Calculated properties

* tetragonal TaNi4P2 in P4_2/mnm: r²SCAN energy above the convex hull 2 meV per atom, cohesive energy 5.36 eV/atom, N(EF) 0.62 per eV per atom, bare Sommerfeld coefficient 10.22 mJ/(mol K²), density ρ 9.85 g/cm³, formation energy per atom including spin-orbit coupling -0.598 eV/atom
* tetragonal BaAuBi in I4_1md: r2SCAN+rVV10 energy above the convex hull 64 meV per atom, cohesive energy 3.72 eV/atom, N(EF) 0.12 per eV per atom, bare Sommerfeld coefficient 0.84 mJ/(mol K²), density ρ 9.19 g/cm³, formation energy per atom including spin-orbit coupling -0.837 eV/atom
* trigonal MnTi2Te6 in P-3m1: r2SCAN+rVV10 energy above the convex hull 10 meV per atom, cohesive energy 3.83 eV/atom, N(EF) 0.49 per eV per atom, bare Sommerfeld coefficient 10.44 mJ/(mol K²), density ρ 6.21 g/cm³, formation energy per atom including spin-orbit coupling -0.680 eV/atom
* tetragonal chromium monosilicide (CrSi) in P4/nmm: r²SCAN energy above the convex hull 97 meV per atom, cohesive energy 4.22 eV/atom, N(EF) 0.29 per eV per atom, bare Sommerfeld coefficient 1.38 mJ/(mol K²), density ρ 5.75 g/cm³ [expt.: CrSi (B20, P213): density 5.38 g/cm³]
* monoclinic SrMg3In9 in C2/m: r²SCAN energy above the convex hull 45 meV per atom, cohesive energy 2.37 eV/atom, N(EF) 0.40 per eV per atom, bare Sommerfeld coefficient 12.1 mJ/(mol K²), density ρ 5.91 g/cm³
* rhombohedral MgPt4CuAl2 in R-3m: r²SCAN energy above the convex hull 55 meV per atom, cohesive energy 5.28 eV/atom, N(EF) 0.41 per eV per atom, bare Sommerfeld coefficient 7.68 mJ/(mol K²), density ρ 13.42 g/cm³, formation energy per atom including spin-orbit coupling -0.801 eV/atom
* monoclinic BiCrS2 in P2_1/m: r2SCAN+rVV10 energy above the convex hull 0.0 meV per atom, cohesive energy 3.88 eV/atom, N(EF) 0.13 per eV per atom, bare Sommerfeld coefficient 1.20 mJ/(mol K²), density ρ 6.27 g/cm³, formation energy per atom including spin-orbit coupling -0.755 eV/atom
* monoclinic C12H2AgCl2N4 in P2/c: r2SCAN+rVV10 energy above the convex hull 454 meV per atom, cohesive energy 5.55 eV/atom, N(EF) 0.09 per eV per atom, bare Sommerfeld coefficient 4.6 mJ/(mol K²), density ρ 2.41 g/cm³
* monoclinic CoRhSn4 in C2/c: r²SCAN energy above the convex hull 137 meV per atom, cohesive energy 3.94 eV/atom, N(EF) 0.29 per eV per atom, bare Sommerfeld coefficient 4.14 mJ/(mol K²), density ρ 8.29 g/cm³, formation energy per atom including spin-orbit coupling -0.064 eV/atom
* rhombohedral Ba2NiRhGa6 in R-3m: r²SCAN energy above the convex hull 50 meV per atom, cohesive energy 3.65 eV/atom, N(EF) 0.37 per eV per atom, bare Sommerfeld coefficient 8.7 mJ/(mol K²), density ρ 6.62 g/cm³
* tetragonal Y3Ru2Pd in P4/mmm: r²SCAN energy above the convex hull 2 meV per atom, cohesive energy 5.39 eV/atom, N(EF) 0.38 per eV per atom, bare Sommerfeld coefficient 5.40 mJ/(mol K²), density ρ 7.92 g/cm³
* orthorhombic La6Ga2Bi in Immm: r²SCAN energy above the convex hull 66 meV per atom, cohesive energy 4.08 eV/atom, N(EF) 0.77 per eV per atom, bare Sommerfeld coefficient 16.38 mJ/(mol K²), density ρ 6.69 g/cm³, formation energy per atom including spin-orbit coupling -0.565 eV/atom
* tetragonal Ti4Ru5Ga in P4/mmm: r²SCAN energy above the convex hull 12 meV per atom, cohesive energy 6.09 eV/atom, N(EF) 0.21 per eV per atom, bare Sommerfeld coefficient 5.0 mJ/(mol K²), density ρ 8.94 g/cm³
* orthorhombic Mg2HfPd3 in Cmmm: r²SCAN energy above the convex hull 17 meV per atom, cohesive energy 4.38 eV/atom, N(EF) 0.41 per eV per atom, bare Sommerfeld coefficient 5.82 mJ/(mol K²), density ρ 9.01 g/cm³, formation energy per atom including spin-orbit coupling -0.702 eV/atom
* monoclinic CuAuSe2 in C2/m: r2SCAN+rVV10 energy above the convex hull 35 meV per atom, cohesive energy 3.44 eV/atom, N(EF) 0.21 per eV per atom, bare Sommerfeld coefficient 1.96 mJ/(mol K²), density ρ 8.44 g/cm³, formation energy per atom including spin-orbit coupling -0.094 eV/atom
* hexagonal Pd2SnSb in P-6m2: r²SCAN energy above the convex hull 0.0 meV per atom, cohesive energy 3.97 eV/atom, N(EF) 0.35 per eV per atom, bare Sommerfeld coefficient 3.32 mJ/(mol K²), density ρ 9.27 g/cm³, formation energy per atom including spin-orbit coupling -0.465 eV/atom
* orthorhombic SrAg in Pnma: r²SCAN energy above the convex hull 0.0 meV per atom, cohesive energy 2.62 eV/atom, N(EF) 0.52 per eV per atom, bare Sommerfeld coefficient 2.44 mJ/(mol K²), density ρ 5.14 g/cm³ [expt.: SrAg (orthorhombic, Pnma): density 5.13 g/cm³ (X-ray diffraction)]
* tetragonal Ca2NiO4 in I4/mmm: r²SCAN energy above the convex hull 65 meV per atom, cohesive energy 5.12 eV/atom, N(EF) 0.45 per eV per atom, bare Sommerfeld coefficient 7.42 mJ/(mol K²), density ρ 4.27 g/cm³
* orthorhombic AcCdSi in Imma: r²SCAN energy above the convex hull 0.0 meV per atom, cohesive energy 3.64 eV/atom, N(EF) 0.51 per eV per atom, bare Sommerfeld coefficient 3.57 mJ/(mol K²), density ρ 7.64 g/cm³, formation energy per atom including spin-orbit coupling -0.552 eV/atom
* monoclinic Pd8Sb2Te in C2/m: r²SCAN energy above the convex hull 39 meV per atom, cohesive energy 4.02 eV/atom, N(EF) 0.38 per eV per atom, bare Sommerfeld coefficient 9.8 mJ/(mol K²), density ρ 10.78 g/cm³, formation energy per atom including spin-orbit coupling -0.355 eV/atom
* orthorhombic YMgB4 in Pbam: r²SCAN energy above the convex hull 84 meV per atom, cohesive energy 5.57 eV/atom, N(EF) 0.13 per eV per atom, bare Sommerfeld coefficient 1.80 mJ/(mol K²), density ρ 4.01 g/cm³
* orthorhombic Eu2AgSi3 in Fddd: r²SCAN energy above the convex hull 0.0 meV per atom, cohesive energy 4.13 eV/atom, N(EF) 0.50 per eV per atom, bare Sommerfeld coefficient 7.08 mJ/(mol K²), density ρ 6.17 g/cm³
* Ta4W in I4/m: r²SCAN energy above the convex hull 1 meV per atom, cohesive energy 8.01 eV/atom, N(EF) 1.01 per eV per atom, bare Sommerfeld coefficient 11.85 mJ/(mol K²), density ρ 17.15 g/cm³, formation energy per atom including spin-orbit coupling -0.050 eV/atom
* tetragonal Co3Pd in I4/mmm: r²SCAN energy above the convex hull 65 meV per atom, cohesive energy 4.51 eV/atom, N(EF) 0.62 per eV per atom, bare Sommerfeld coefficient 5.84 mJ/(mol K²), density ρ 9.78 g/cm³